First-principles data

wurtzite AlSb
functional: r²SCAN+D4
conventional cell volume (4 atoms): 116.6 Å³

HgBe₂In₂Cl₆ [P1̄, No. 2]
functional: r²SCAN+rVV10
conventional cell volume (Z = 1): 273.4 Å³

HfTi₂Ni₃Sn₃ [Imm2, No. 44]
functional: PBE
cell volume: 325.5 Å³
number of atoms in the cell: 18
volume per atom: 18.08 Å³

L12 NbZn₃ [Pm3̄m, No. 221]
functional: r²SCAN+rVV10
cell volume (Z = 1): 58.72 Å³

Rb2TiF4Cl2 [C2/m]
functional: SevenNet-0+D3(BJ) (machine-learned potential)
cell volume (18 atoms): 376.5 Å³
volume per atom: 20.92 Å³

CdCo3O4 [Pm]
functional: PET-OMat-S (machine-learned potential)
remark: not the ground state
unit cell volume (8 atoms): 107.0 Å³
volume per atom: 13.37 Å³

PbFCl-type LaSF
functional: SevenNet-l3i5 (machine-learned potential)
volume of the unit cell: 115.4 Å³
number of formula units Z: 2

Ca₂CuZn₂P₃ [P6₃/mmc, No. 194]
functional: r²SCAN+rVV10
unit cell volume (Z = 2): 296.3 Å³
volume per atom: 18.52 Å³

Ta₃WRu₂ [Imma, No. 74]
functional: PET-OMAD-S (machine-learned potential)
cell volume V: 379.8 Å³
number of atoms in the cell: 24

Sc₄NbS₈ [R3̄m, No. 166]
functional: r2SCAN
unit cell volume (hexagonal axes, Z = 3): 804.6 Å³

Ga₃Al₂AsSb₄ [Cm, No. 8]
functional: PET-OMat-S (machine-learned potential)
cell volume V (20 atoms): 574.1 Å³

GeSc₂Se₂Te₂ [I4̄m2, No. 119]
functional: AM05
cell volume V: 360.3 Å³
number of atoms in the cell: 14

Bi-II
functional: PBEsol
unit cell volume (4 atoms): 129.2 Å³
volume per atom: 32.31 Å³

Sn2InN [R-3m]
functional: PBEsol
unit cell volume (hexagonal axes, Z = 3): 243.3 Å³
volume per atom: 20.27 Å³

Ru2NiAl3 [Cmmm]
functional: SevenNet-l3i5 (machine-learned potential)
volume of the conventional unit cell (12 atoms): 158.5 Å³
volume per atom: 13.21 Å³

Ba₂OsIr₃B₄ [P4̄m2, No. 115]
functional: r2SCAN
unit cell volume: 179.3 Å³
number of atoms in the cell: 10

Pd9Ag2Sb [P4/mmm]
functional: r2SCAN
cell volume (Z = 1): 188.3 Å³
volume per atom: 15.69 Å³

MgS2 [P63/mmc]
functional: PBEsol+D3(BJ)
volume of the conventional unit cell: 117.7 Å³
number of formula units Z: 2

CdAlBiTe [Cm, No. 8]
functional: LDA
volume of the unit cell: 256.1 Å³
number of atoms in the cell: 8
volume per atom: 32.01 Å³

NaHf₄P₅ [P6₃/mmc, No. 194]
functional: r2SCAN
cell volume V: 385.0 Å³
number of atoms in the cell: 20

Ni₂Se₃S [C2/m, No. 12]
functional: r²SCAN+D3(BJ)
volume of the unit cell: 411.9 Å³
number of formula units Z: 4
volume per atom: 17.16 Å³

ZnVPO6 [Cm]
functional: HSE06
cell volume V: 216.2 Å³
number of atoms in the cell: 18
volume per atom: 12.01 Å³

NaMn₂SbSe [I4mm, No. 107]
functional: r2SCAN
unit-cell volume: 257.9 Å³
number of formula units Z: 2
volume per atom: 25.79 Å³

NaO₂ [Pa3̄, No. 205]
functional: PBEsol
unit cell volume: 161.2 Å³
number of atoms in the cell: 12

Hf₃ZrN₂ [Amm2, No. 38]
functional: AM05
conventional cell volume: 183.1 Å³
number of atoms in the cell: 12

ThIr [Cmcm, No. 63]
functional: r2SCAN
cell volume: 187.6 Å³
number of formula units Z: 4

Ni₃Al₂ [Fdd2, No. 43]
functional: r2SCAN
unit cell volume: 461.7 Å³
number of formula units Z: 8

Na₃Pb₂PaSe₆ [C2/m, No. 12]
functional: r²SCAN+rVV10
unit-cell volume: 645.1 Å³
number of formula units Z: 2

In₃Pb [R3̄m, No. 166]
functional: r2SCAN
cell volume (hexagonal axes): 332.0 Å³
number of formula units Z: 3
volume per atom: 27.67 Å³

ScMoSnN [P-6m2]
functional: SevenNet-0 (machine-learned potential)
conventional cell volume (8 atoms): 123.5 Å³

La₂Pd₄In₃Si [P4̄m2, No. 115]
functional: r2SCAN
cell volume: 218.4 Å³
number of formula units Z: 1
volume per atom: 21.84 Å³

ScNi [Pm-3m]
functional: r²SCAN+rVV10
conventional cell volume: 30.81 Å³
number of atoms in the cell: 2
volume per atom: 15.41 Å³